## Mn3Ga2Al [Cmmm], +4.5% shear strain between [010] and [001]
HSE06 results
density of states within about 0.2 eV of the Fermi level: 0.349 states/eV per atom
spin polarisation near the Fermi level: -19.56 %
largest spin moment on one atom: 4.266 μB

## ordered ScZn2.5Cd0.5 [Amm2]
WC results
density of states within about 0.2 eV of the Fermi level: 0.480 states/eV per atom

## A15 Mo3Al [Pm-3n], +2.25% biaxial strain in (111), no Poisson relaxation
PBEsol results
remark: doubtful: the average over energy may be far from the value at the Fermi level itself, and can even change the other way
density of states within about 0.2 eV of the Fermi level: 0.484 states/eV per atom

## TaV2CN2 [Cm], lattice fixed to that of TaNb2CN2
r2SCAN results
density of states within about 0.2 eV of the Fermi level: 0.745 states/eV per atom
Drude plasma energy (mean over directions): 2.953 eV
resistivity times mean free path, ρλ (mean over directions): 12.89 10⁻¹⁶ Ω m²

## Sr4Cu2Al3 [C2/m]
r2SCAN results
density of states within about 0.2 eV of the Fermi level: 0.620 states/eV per atom
shear modulus (Hill average): 17.51 GPa
Young's modulus (Hill average): 44.05 GPa
Poisson's ratio (Hill average): 0.258
longitudinal speed of sound in a polycrystal: 3.841 km/s
transverse speed of sound in a polycrystal: 2.194 km/s

## Hf3PtCu2 [P4/mmm]
TM results
remark: doubtful: the cell isn't fully relaxed
density of states within about 0.2 eV of the Fermi level: 0.909 states/eV per atom

## ZrNi2P2 [I4/mmm], +1% biaxial strain in the (100) plane, other dimensions held
r2SCAN+rVV10 results
density of states within about 0.2 eV of the Fermi level: 0.365 states/eV per atom
energy relative to the unstrained cell: 3.639 meV/atom
mean in-plane stress, positive in tension: 4.242 GPa

## Hf4NbC4 [I4/m], -3% biaxial strain in (001), no Poisson relaxation
TPSS results
density of states within about 0.2 eV of the Fermi level: 0.448 states/eV per atom

## V3C [Cmcm]
optB88-vdW results
density of states within about 0.2 eV of the Fermi level: 0.534 states/eV per atom

## Lu2C [R-3m]
HISS results
density of states within about 0.2 eV of the Fermi level: 0.198 states/eV per atom
mean Fermi velocity: 2.042 10⁵ m/s
shear modulus (Hill average): 54.36 GPa
Young's modulus (Hill average): 133.5 GPa
elastic constant C11: 211.8 GPa
elastic constant C12: 46.55 GPa

## AgCuBr6 [P312]
LDA results
density of states within about 0.2 eV of the Fermi level: 1.206 states/eV per atom

## ScLaYAg [P4mm]
WC results
density of states within about 0.2 eV of the Fermi level: 1.384 states/eV per atom

## V4ZnAlN2 [P-6m2]
HSEsol results
density of states within about 0.2 eV of the Fermi level: 0.426 states/eV per atom

## Sc5Co [C2/m], biaxially strained by +0.5% in the (001) plane
PBEsol results
density of states within about 0.2 eV of the Fermi level: 1.307 states/eV per atom
energy relative to the unstrained cell: 0.340 meV/atom
mean in-plane stress, positive in tension: 0.664 GPa

## V3Cr5 [P4/mmm]
optB86b-vdW results
density of states within about 0.2 eV of the Fermi level: 0.622 states/eV per atom

## Y2Ir6B [Fm-3m]
optB86b-vdW results
density of states within about 0.2 eV of the Fermi level: 0.461 states/eV per atom

## cubic BaNbO3, +1% biaxial strain in (111), no Poisson relaxation
r2SCAN results
density of states within about 0.2 eV of the Fermi level: 0.260 states/eV per atom
energy relative to the unstrained cell: 3.153 meV/atom
mean in-plane stress, positive in tension: 4.042 GPa

## Ag2CuSbTe4 [I-42m]
PBEsol+D3(BJ) results
density of states within about 0.2 eV of the Fermi level: 0.444 states/eV per atom

## Sn3AuN [Pm-3m]
HSE06 results
remark: doubtful
density of states within about 0.2 eV of the Fermi level: 0.619 states/eV per atom

## Ba4AlInSn2Sb2 [Pm]
PBEsol results
density of states within about 0.2 eV of the Fermi level: 0.130 states/eV per atom

## Ta3SiC [Cmcm]
r2SCAN-L results
density of states within about 0.2 eV of the Fermi level: 0.417 states/eV per atom

## CrFeCoPb [F-43m]
HSE06 results
density of states within about 0.2 eV of the Fermi level: 1.159 states/eV per atom
spin polarisation near the Fermi level: -72.27 %
largest spin moment on one atom: 4.040 μB

## TiNb4 [I4/m], lattice fixed to that of TiMo4
HSE06 results
density of states within about 0.2 eV of the Fermi level: 1.105 states/eV per atom

## CaTl2As2 [P63/mmc]
optB88-vdW results
density of states within about 0.2 eV of the Fermi level: 0.147 states/eV per atom

## NbIrCoAl [F-43m]
TPSS results
density of states within about 0.2 eV of the Fermi level: 0.269 states/eV per atom
mean Fermi velocity: 2.081 10⁵ m/s
spin polarisation near the Fermi level: 88.86 %
largest spin moment on one atom: 1.546 μB

## NbWPd8 [P4/m]
WC results
density of states within about 0.2 eV of the Fermi level: 0.727 states/eV per atom

## Zr2Pd2Au(001) surface [Cmcm], 9.7 Å thick film
r2SCAN results
density of states within about 0.2 eV of the Fermi level: 0.688 states/eV per atom

## NdPt2SiGe [I4mm], +2.4% shear strain between [001] and [100]
MS0 results
density of states within about 0.2 eV of the Fermi level: 0.763 states/eV per atom
spin polarisation near the Fermi level: 0.90 %
largest spin moment on one atom: 2.654 μB

## Zr2Si2CGe3 [Cmm2]
PBEsol results
density of states within about 0.2 eV of the Fermi level: 0.427 states/eV per atom

## HfPdCuSn2 [I-4m2]
vdW-DF-cx results
density of states within about 0.2 eV of the Fermi level: 0.391 states/eV per atom

## Zr3SSeTe4 [P3m1], +2% biaxial strain in (0001), no Poisson relaxation
EV93 results
density of states within about 0.2 eV of the Fermi level: 0.144 states/eV per atom

## CuAl3 [P63/mmc], on the lattice of RhAl3
LDA results
density of states within about 0.2 eV of the Fermi level: 0.395 states/eV per atom